Computed values

Q: What does DFT (r2SCAN) give for MgZrIr2 intermetallic in P4/mmm?
A: The Drude plasma frequency is 3.39 eV, the rms electron group velocity at E_F is 6.19 ×10⁵ m/s, the ρ_0 × λ is 30.0 ×10⁻¹⁶ Ω m², the lowest Drude plasma frequency is 3.07 eV, the maximum plasma energy ħω_p is 3.96 eV and the ρλ along the most favorable axis is 19.5 ×10⁻¹⁶ Ω m².

Task: estimate the DFT (r2SCAN) result for La5Cu2Sn intermetallic in I4/mcm.
Answer: Drude plasma frequency 2.01 eV, rms electron group velocity at E_F 2.18 ×10⁵ m/s, ρ_0 × λ 29.1 ×10⁻¹⁶ Ω m², lowest Drude plasma frequency 1.98 eV, maximum plasma energy ħω_p 2.02 eV and ρλ along the most favorable axis 28.5 ×10⁻¹⁶ Ω m²

Task: estimate the DFT (r2SCAN) result for Hf3Ru4Ga intermetallic in Pmmm.
Answer: Drude plasma frequency 4.22 eV, rms electron group velocity at E_F 6.12 ×10⁵ m/s, ρ_0 × λ 17.8 ×10⁻¹⁶ Ω m², lowest Drude plasma frequency 3.52 eV, maximum plasma energy ħω_p 5.02 eV and ρλ along the most favorable axis 13.5 ×10⁻¹⁶ Ω m²

Task: estimate the DFT (r2SCAN) result for YNiZnGe2 in I-4m2.
Answer: Drude plasma frequency 4.12 eV, rms electron group velocity at E_F 7.05 ×10⁵ m/s, ρ_0 × λ 20.9 ×10⁻¹⁶ Ω m², lowest Drude plasma frequency 3.54 eV, maximum plasma energy ħω_p 4.39 eV and ρλ along the most favorable axis 19.4 ×10⁻¹⁶ Ω m²

Q: What does DFT (r2SCAN) give for TiCo4Si2 in P42/mnm?
A: The Drude plasma frequency is 3.00 eV, the rms electron group velocity at E_F is 2.44 ×10⁵ m/s, the ρ_0 × λ is 15.5 ×10⁻¹⁶ Ω m², the lowest Drude plasma frequency is 2.98 eV, the maximum plasma energy ħω_p is 3.02 eV and the ρλ along the most favorable axis is 15.2 ×10⁻¹⁶ Ω m².

Task: estimate the DFT (r2SCAN) result for YbIr2Si2 in I4/mmm.
Answer: Drude plasma frequency 3.96 eV, rms electron group velocity at E_F 3.92 ×10⁵ m/s, ρ_0 × λ 15.6 ×10⁻¹⁶ Ω m², lowest Drude plasma frequency 3.57 eV, maximum plasma energy ħω_p 4.64 eV and ρλ along the most favorable axis 11.6 ×10⁻¹⁶ Ω m²

Q: What does DFT (r2SCAN) give for Y4NiAl3 intermetallic in P4/mmm?
A: The Drude plasma frequency is 2.58 eV, the rms electron group velocity at E_F is 4.05 ×10⁵ m/s, the ρ_0 × λ is 33.1 ×10⁻¹⁶ Ω m², the lowest Drude plasma frequency is 2.11 eV, the maximum plasma energy ħω_p is 2.78 eV and the ρλ along the most favorable axis is 29.0 ×10⁻¹⁶ Ω m².

Task: estimate the DFT (r2SCAN) result for CaPd5Ga7 intermetallic in Imm2.
Answer: Drude plasma frequency 3.67 eV, rms electron group velocity at E_F 4.70 ×10⁵ m/s, ρ_0 × λ 19.1 ×10⁻¹⁶ Ω m², lowest Drude plasma frequency 3.02 eV, maximum plasma energy ħω_p 4.57 eV and ρλ along the most favorable axis 13.9 ×10⁻¹⁶ Ω m²

Task: estimate the r2SCAN+rVV10 result for RbAg2AsCl8 in P-1.
Answer: Drude plasma frequency 0.56 eV, rms electron group velocity at E_F 1.70 ×10⁵ m/s, ρ_0 × λ 301 ×10⁻¹⁶ Ω m², lowest Drude plasma frequency 0.12 eV, maximum plasma energy ħω_p 0.91 eV and ρλ along the most favorable axis 121 ×10⁻¹⁶ Ω m²

Q: What does DFT (r2SCAN) give for Nb2FeIn intermetallic in P4/mmm?
A: The Drude plasma frequency is 3.66 eV, the rms electron group velocity at E_F is 4.44 ×10⁵ m/s, the ρ_0 × λ is 17.3 ×10⁻¹⁶ Ω m², the lowest Drude plasma frequency is 2.78 eV, the maximum plasma energy ħω_p is 4.03 eV and the ρλ along the most favorable axis is 14.6 ×10⁻¹⁶ Ω m².

Q: What does DFT (r2SCAN) give for Ag3AuZn2 intermetallic in C2/m?
A: The Drude plasma frequency is 7.22 eV, the rms electron group velocity at E_F is 10.9 ×10⁵ m/s, the ρ_0 × λ is 10.7 ×10⁻¹⁶ Ω m², the lowest Drude plasma frequency is 6.35 eV, the maximum plasma energy ħω_p is 8.08 eV and the ρλ along the most favorable axis is 8.84 ×10⁻¹⁶ Ω m².

Task: estimate the DFT (r2SCAN) result for Sc5Sb3N in P63/mcm.
Answer: Drude plasma frequency 1.98 eV, rms electron group velocity at E_F 2.15 ×10⁵ m/s, ρ_0 × λ 29.2 ×10⁻¹⁶ Ω m², lowest Drude plasma frequency 1.77 eV, maximum plasma energy ħω_p 2.35 eV and ρλ along the most favorable axis 23.5 ×10⁻¹⁶ Ω m²

Task: estimate the DFT (r2SCAN) result for calcium ytterbium silver silicide (CaYbAgSi3) in Fmmm.
Answer: Drude plasma frequency 1.98 eV, rms electron group velocity at E_F 3.10 ×10⁵ m/s, ρ_0 × λ 41.8 ×10⁻¹⁶ Ω m², lowest Drude plasma frequency 1.50 eV, maximum plasma energy ħω_p 2.48 eV and ρλ along the most favorable axis 27.8 ×10⁻¹⁶ Ω m²

Q: What does DFT (r2SCAN) give for copper zinc phosphide (CuZnP) in R3m?
A: The Drude plasma frequency is 1.42 eV, the rms electron group velocity at E_F is 3.96 ×10⁵ m/s, the ρ_0 × λ is 103 ×10⁻¹⁶ Ω m², the lowest Drude plasma frequency is 1.22 eV, the maximum plasma energy ħω_p is 1.50 eV and the ρλ along the most favorable axis is 88.9 ×10⁻¹⁶ Ω m².

Q: What does DFT (r2SCAN) give for CeIr3B2 in P6/mmm?
A: The Drude plasma frequency is 3.09 eV, the rms electron group velocity at E_F is 3.70 ×10⁵ m/s, the ρ_0 × λ is 21.0 ×10⁻¹⁶ Ω m², the lowest Drude plasma frequency is 2.55 eV, the maximum plasma energy ħω_p is 3.95 eV and the ρλ along the most favorable axis is 12.6 ×10⁻¹⁶ Ω m².

Q: What does DFT (r2SCAN) give for HfTa4Mn5 intermetallic in P4/mmm?
A: The Drude plasma frequency is 4.12 eV, the rms electron group velocity at E_F is 4.90 ×10⁵ m/s, the ρ_0 × λ is 16.5 ×10⁻¹⁶ Ω m², the lowest Drude plasma frequency is 3.56 eV, the maximum plasma energy ħω_p is 4.37 eV and the ρλ along the most favorable axis is 15.2 ×10⁻¹⁶ Ω m².

Q: What does r2SCAN+rVV10 give for ordered Sr1.5Ca0.5LaTe3 in C2/m?
A: The Drude plasma frequency is 2.70 eV, the rms electron group velocity at E_F is 4.85 ×10⁵ m/s, the ρ_0 × λ is 34.1 ×10⁻¹⁶ Ω m², the lowest Drude plasma frequency is 2.37 eV, the maximum plasma energy ħω_p is 2.99 eV and the ρλ along the most favorable axis is 29.1 ×10⁻¹⁶ Ω m².

Task: estimate the DFT (r2SCAN) result for strontium zinc gallium germanide (Sr2Zn3GaGe4) in P-4m2.
Answer: Drude plasma frequency 4.55 eV, rms electron group velocity at E_F 9.62 ×10⁵ m/s, ρ_0 × λ 26.1 ×10⁻¹⁶ Ω m², lowest Drude plasma frequency 0.93 eV, maximum plasma energy ħω_p 5.54 eV and ρλ along the most favorable axis 17.9 ×10⁻¹⁶ Ω m²

Q: What does DFT (r2SCAN) give for Ni2CoAl intermetallic in I4/mmm?
A: The Drude plasma frequency is 5.28 eV, the rms electron group velocity at E_F is 5.52 ×10⁵ m/s, the ρ_0 × λ is 11.3 ×10⁻¹⁶ Ω m², the lowest Drude plasma frequency is 4.85 eV, the maximum plasma energy ħω_p is 6.05 eV and the ρλ along the most favorable axis is 9.91 ×10⁻¹⁶ Ω m².

Q: What does DFT (r2SCAN) give for MoCr2MnB4 in Pmm2?
A: The Drude plasma frequency is 2.34 eV, the rms electron group velocity at E_F is 1.96 ×10⁵ m/s, the ρ_0 × λ is 19.1 ×10⁻¹⁶ Ω m², the lowest Drude plasma frequency is 1.78 eV, the maximum plasma energy ħω_p is 2.71 eV and the ρλ along the most favorable axis is 14.9 ×10⁻¹⁶ Ω m².

Task: estimate the DFT (r2SCAN) result for iron palladium telluride (FePd6Te) in P4/mmm.
Answer: Drude plasma frequency 3.35 eV, rms electron group velocity at E_F 2.80 ×10⁵ m/s, ρ_0 × λ 14.8 ×10⁻¹⁶ Ω m², lowest Drude plasma frequency 3.02 eV, maximum plasma energy ħω_p 3.51 eV and ρλ along the most favorable axis 13.6 ×10⁻¹⁶ Ω m²

Q: What does DFT (r2SCAN) give for TaNiRhZn intermetallic in F-43m?
A: The Drude plasma frequency is 0.93 eV, the rms electron group velocity at E_F is 1.64 ×10⁵ m/s and the ρ_0 × λ is 109 ×10⁻¹⁶ Ω m².

Q: What does DFT (r2SCAN) give for Co3Pt12Cu intermetallic in P4/mmm?
A: The Drude plasma frequency is 5.28 eV, the rms electron group velocity at E_F is 4.35 ×10⁵ m/s, the ρ_0 × λ is 8.69 ×10⁻¹⁶ Ω m², the lowest Drude plasma frequency is 5.19 eV, the maximum plasma energy ħω_p is 5.33 eV and the ρλ along the most favorable axis is 8.47 ×10⁻¹⁶ Ω m².

Q: What does DFT (r2SCAN) give for MnRu5 in P-62m?
A: The Drude plasma frequency is 4.24 eV, the rms electron group velocity at E_F is 3.63 ×10⁵ m/s, the ρ_0 × λ is 11.1 ×10⁻¹⁶ Ω m², the lowest Drude plasma frequency is 3.52 eV, the maximum plasma energy ħω_p is 4.56 eV and the ρλ along the most favorable axis is 9.80 ×10⁻¹⁶ Ω m².